First-principles data

TiVAl2 in P4/mmm by r²SCAN -> zz component of the Ti electric-field-gradient tensor in its principal axis system 3.01 ×10²¹ V/m², EFG asymmetry parameter η at the Ti site 0.00, magnitude of the Ti quadrupole coupling constant 18.0 MHz, maximum titanium nuclear quadrupole resonance (NQR) frequency 3.85 MHz, zz component of the V electric-field-gradient tensor in its principal axis system 1.91 ×10²¹ V/m², EFG asymmetry parameter η at the V site 0.00
(100) Cr2As surface in P4/nmm, tetragonal, outermost layer Cr2As, subsurface Cr2As by r²SCAN -> sphere-integrated magnetisation of the outermost chromium atoms 3.48 μB
Na3Ba3As2P in P-62m, hexagonal by r2SCAN+rVV10 -> zz component of the P electric-field-gradient tensor in its principal axis system 0.101 ×10²¹ V/m², EFG asymmetry parameter η at the P site 0.00
Ti2CrPd9 in P4/mmm by r²SCAN -> cell volume per atom 14.8 Å³ per atom
MoRh2 in P63/mmc, hexagonal by DFT-LDA -> ΔH_f -0.05 eV/atom
C18H14BrN in P1 by r2SCAN+rVV10 -> calculated bandgap energy 3.19 eV
Li2Ge4O9 in Pca21, orthorhombic by r²SCAN -> average Bader volume of Li 3.4 Å^3, average Bader volume of Ge 7.1 Å^3, average Bader volume of O 15.1 Å^3
Nb6Au7 in R-3m, rhombohedral, on the lattice of Nb6Ni7 by r2SCAN+rVV10 -> DOS near E_F (about ±0.4 eV) 0.672 states/eV per atom
MnInF3 in Pm-3m, cubic by r2SCAN+U -> average spin moment per Mn atom including induced moments 5 μB
K2NiF4-type Cs2CdCl4 by r2SCAN+rVV10 -> average on-site harmonic force constant for cesium 27 N/m, average on-site harmonic force constant for cadmium 97 N/m, average on-site harmonic force constant for chlorine 47 N/m
Ca2MnTiO6 in P21/c, monoclinic by HSE -> max abs(m) in Mn atomic spheres 2.58 μB
TiSn3S7Se in R3m, +2% uniaxial strain along [0001] by B1WC (remark: doubtful: the k-points may have missed a band edge, or a crossing of bands) -> calculated bandgap energy 1.34 eV
Ga3AlTeSe3 in P3m1, trigonal, +1.5% biaxial strain in the (0001) plane by rev-vdW-DF2 -> E_strained − E_unstrained 3.319 meV atom⁻¹, average in-plane normal stress (+ tensile, − compressive) 1.370 GPa
InGaAl2Se6 in Cm by r2SCAN+D3(BJ) -> cell volume per atom 24.4 Å³ per atom
TaS2 contact to InSe monolayer by r2SCAN+rVV10 with HSE06 band edges (remark: this method failed a lab check: a barrier's change between two contacts, against spectra) -> n-type SBH 1.77 eV, p-type SBH 0.637 eV
C6H16In2N2Se5 in C2/c by r2SCAN+rVV10 -> magnitude of the In quadrupole coupling constant 77.8 MHz, maximum indium nuclear quadrupole resonance (NQR) frequency 12.7 MHz
C9H8O2S in P21 by r2SCAN+rVV10 shifted to the HSE06 gap -> direct absorption onset at α = 1 μm⁻¹ 4.35 eV, calculated absorption threshold measured from the band-gap energy 0.07 eV, direct absorption onset at α = 10 μm⁻¹ 4.45 eV, direct absorption coefficient at 589 nm 0.00 per μm, η_max of an ideal 0.5 μm thick solar cell (direct transitions only) 0.0 %
Ta2RhPt in Cmmm, orthorhombic by r²SCAN -> N_5d(E_F) of Ta in states/(eV·Ta atom) 0.84, N_4d(E_F) of Rh in states/(eV·Rh atom) 0.34, N_5d(E_F) of Pt in states/(eV·Pt atom) 0.20
ZrPd3In2 in P-3m1, trigonal by r²SCAN -> cell volume per atom 17.7 Å³ per atom
marcasite-type RuSb2 in Pnnm, As on Sb's site, in the growth that favours it most by r2SCAN with HSE06 band edges -> formation energy in the +2 charge state with the Fermi level at the valence band maximum 0.63 eV, formation energy in the 0 charge state with the Fermi level at the valence band maximum 0.27 eV
tetragonal CdSnAs2(100) with a cubic PbS(100) overlayer by r2SCAN+rVV10 -> work of separation 0.27 J m⁻², shortest interatomic distance across the interface 3.04 Å, interfacial dipole energy 0.28 eV
Mo2RuAl in Immm, orthorhombic by r²SCAN -> ρλ figure of merit along the worst transport axis 17.1 ×10⁻¹⁶ Ω m²
MoSe2 in C2/m, at 1.5 GPa by DFT-LDA -> calculated bandgap energy 0.00 eV [measured: MoSe2 (2H, P63/mmc) at ambient pressure: band gap = 1.1 eV (indirect, bulk)]
CaAu2F12 in C2, monoclinic by r2SCAN+rVV10 -> DOS effective mass m*_DOS (holes) 18 m0, N_V (300 K) 1.9e+21 per cm³, ΔE(VB1–VB2) 0.01 eV
(100) Mg3Rh2Zn4 surface in C2/m, monoclinic, 8.3 Å film by r²SCAN -> E_surf 1.49 J m⁻²
(100) Zr9Pt11 surface in I4/m, tetragonal, outermost layer ZrPt (out of ZrPt3), subsurface Zr by r²SCAN -> work function 3.71 eV
HfAs8O18 in C2/c, monoclinic, C at the O position, site 8f at 0.05 0.46 0.15, in the growth that favours it most by r2SCAN with HSE06 band edges -> formation energy in the +4 charge state with the Fermi level at the valence band maximum 0.32 eV, formation energy in the +3 charge state with the Fermi level at the valence band maximum 1.39 eV, formation energy in the +2 charge state with the Fermi level at the valence band maximum 2.28 eV, formation energy in the +1 charge state with the Fermi level at the valence band maximum 3.96 eV, formation energy in the -2 charge state with the Fermi level at the valence band maximum 12.78 eV
La5Pt2 in C2/c, monoclinic by r²SCAN -> density 8.13 g/cm³
ZrNiCuSi2 in I-4m2, tetragonal by HSE -> lowest zone-center optical phonon frequency (negative if imaginary) 164.8 cm⁻¹
tetragonal Mo5Si3(100) with a cubic ScPt(110) overlayer by r2SCAN+rVV10 -> work of separation 3.28 J m⁻², shortest interatomic distance across the interface 2.58 Å, Φ(ScPt) − Φ(Mo5Si3) -0.64 eV
CeNiB4 in I4/mmm by r²SCAN -> mean net atomic charge of Ce from Bader analysis 1.68 e, mean net atomic charge of Ni from Bader analysis -0.06 e, mean net atomic charge of B from Bader analysis -0.40 e
LiNbO2 in P63/mmc, +1.6% biaxial strain in the (11-20) plane by GGA-PBEsol -> lowest zone-center optical phonon frequency (negative if imaginary) 62.00 cm⁻¹